DFT results

| Crystal | Space group | Case | Functional | Result | measured |
|---|---|---|---|---|---|
| Nb | Im-3m | P = 4 GPa | PBEsol | mean linear thermal expansivity at 300 K 6.693 10⁻⁶/K; mode-averaged Grüneisen parameter at T = 300 K 1.643; Cp at 300 K 24.95 J/(mol K); absolute entropy at 298.15 K 34.69 J/(mol K) | Nb (Im-3m) at ambient pressure: Grüneisen parameter 1.58, heat capacity 24.5 J/(mol K) (298 K); Nb (bcc, Im-3m) at ambient pressure: linear thermal expansion coefficient 7.1 10⁻⁶/K (291 to 373 K), standard entropy 36.4 J/(mol K) (298.15 K) |
| ZnK4P2 | R-3m | - | PBEsol | mean linear thermal expansivity at 300 K 25.93 10⁻⁶/K; linear thermal expansion coefficient perpendicular to the c axis at 300 K 33.45 10⁻⁶/K; linear thermal expansion coefficient parallel to the c axis at 300 K 10.89 10⁻⁶/K; mode-averaged Grüneisen parameter at T = 300 K 1.197; Cp at 300 K 171.64 J/(mol K); absolute entropy at 298.15 K 287.84 J/(mol K) | - |